Gd$_{2}$Pd$_{3}$PtSn$_{2}$ (P3m1, No. 156)
functional: r2SCAN
partial DOS of Gd 5d states at E$_{F}$ per eV and Gd atom: 0.56
partial DOS of Gd 4f states at E$_{F}$ per eV and Gd atom: 0.031
partial DOS of Pd 4d states at E$_{F}$ per eV and Pd atom: 0.18
partial DOS of Pt 5d states at E$_{F}$ per eV and Pt atom: 0.19
partial DOS of Sn 5s states at E$_{F}$ per eV and Sn atom: 0.027
partial DOS of Sn 5p states at E$_{F}$ per eV and Sn atom: 0.61

MnO$_{6}$PuRh (C2/c, No. 15)
functional: HSE06
calculated electronic band gap: 1.3 eV

ScAlO3 (Pm-3m)
functional: r2SCAN
ΔH$_{f}$: -3.2 eV/atom

Ge/Si$_{0.375}$Ge$_{0.625}$ heterojunction, coherently strained to (001)-oriented Si$_{0.25}$Ge$_{0.75}$
functional: HSE06 with spin–orbit coupling
CBO (Si$_{0.375}$Ge$_{0.625}$ relative to Ge): -0.172 eV
VBO (Ge relative to Si$_{0.375}$Ge$_{0.625}$): 0.337 eV
calculated band gap of Ge: 0.704 eV
calculated band gap of Si$_{0.375}$Ge$_{0.625}$: 0.869 eV